Calculated properties

r2SCAN meta-GGA predicts that Au3Al in C2/m has a resistivity times mean free path along worst axis of 13.9 ×10⁻¹⁶ Ω m². r2SCAN meta-GGA gives Ba7Ti2Nb4O21 in R-3m, No. 166 (300 K) a lattice thermal conductivity (a) of 3.4 W/(m K), a lattice thermal conductivity (b) of 3.4 W/(m K) and a lattice thermal conductivity (c) of 2.9 W/(m K). DFT-LDA predicts that Nb3Ru in Cmcm, No. 63 has a density of states within about 0.2 eV of the Fermi level of 0.604 states/eV per atom. r2SCAN+U predicts that Ba2CaCr2O6 in I4/mmm (at 600 K) has a frequency below which heat is carried (50%) of 70 cm-1 and a frequency below which heat is carried (90%) of 312 cm-1. r2SCAN + spin-orbit coupling predicts that YCoRh in Imma has an orbital moments (spins along c, Co) of 0.083 μB and an orbital moments (spins along a, Co) of 0.089 μB. r2SCAN meta-GGA gives La3Ni4In4 in Immm an electrons per atom (filled shells, La 5d) of 2.3, a band centre from the Fermi level (filled shells, La 5d) of -2.20 eV, an electrons per atom (filled shells, La 4f) of 0.2, a band centre from the Fermi level (filled shells, La 4f) of -1.35 eV, an electrons per atom (filled shells, Ni 3d) of 8.9 and a band centre from the Fermi level (filled shells, Ni 3d) of -1.60 eV. r2SCAN meta-GGA predicts that a-HfO2 covered by crystalline Os3Ni, interfacial oxygen 2 nm⁻² (remark: a learned potential made the glass) has a work function of the parted electrode of 5.664 eV and a unrelaxed work of separation of 1.780 J/m². r2SCAN+U gives SrMgNi(PO4)2 in P-1 a highest phonon frequency of 1166 cm-1, a highest longitudinal phonon frequency at gamma of 1165 cm-1, a mean phonon frequency of 466 cm-1, a Debye temperature of the mean phonon frequency of 894 K, a widest phonon gap of 268 cm-1 and a zero point energy of 86.7 meV/atom. r2SCAN meta-GGA gives LaMgAuSi2 in I-4m2, No. 119 a shear modulus of 53.2 GPa, a Young's modulus of 134 GPa, a Poisson ratio of 0.26, a density of 6.93 g/cm³, a hydrostatic bulk modulus of 92.1 GPa and a universal anisotropy index of 0.13. r2SCAN+U gives Cs3PuNb2O8 in P-3m1, No. 164 a density of 5.35 g/cm³. r2SCAN meta-GGA gives Er4YAl15 in R-3m, No. 166 a rms displacement at 298 K (Er, c) of 0.063 Å, a rms displacement at 298 K (Er, perpendicular to c) of 0.064 Å, a rms displacement at 298 K (Y, c) of 0.082 Å, a rms displacement at 298 K (Y, perpendicular to c) of 0.062 Å, a rms displacement at 298 K (Al, c) of 0.082 Å and a rms displacement at 298 K (Al, perpendicular to c) of 0.086 Å. r2SCAN with HSE06 band edges gives a vacancy on the Si sublattice in Pr5Si2O8(SeO3)3F in P-1, No. 2 (Wyckoff 2i, at 0.12 0.72 0.38 in direct coordinates) (remark: 4f levels left out) a transition level above valence band (-2/-4) of 2.97 eV and a transition level below conduction band (-2/-4) of 2.61 eV. r2SCAN meta-GGA gives Zr2Pd3Zn in P4mm an interband ε2 (0.5 eV) of 36, an interband ε2 (0.75 eV) of 15, an interband ε2 (1 eV) of 21, an interband ε2 (1.25 eV) of 18, an interband ε2 (1.5 eV) of 18 and an interband ε2 (2 eV) of 18. r2SCAN meta-GGA predicts that CaLa2Ag2Al7 in R-3m has a formation energy of -0.43 eV/atom. r2SCAN meta-GGA predicts that AgTeO2(NO3) in Pbcn, No. 60 has an elastic constant (C11) of 69.5 GPa, an elastic constant (C12) of 38.6 GPa, an elastic constant (C13) of 42.3 GPa, an elastic constant (C22) of 54.5 GPa, an elastic constant (C23) of 35.8 GPa and an elastic constant (C33) of 133 GPa. r2SCAN meta-GGA predicts that Mn3Pd3Pt2 in Cmmm, No. 65 has an electrons per atom (filled shells, Mn 3d) of 5.4, a band centre from the Fermi level (filled shells, Mn 3d) of -3.06 eV, an electrons per atom (filled shells, Pd 4d) of 9.4, a band centre from the Fermi level (filled shells, Pd 4d) of -2.88 eV, an electrons per atom (filled shells, Pt 5d) of 9.1 and a band centre from the Fermi level (filled shells, Pt 5d) of -3.11 eV.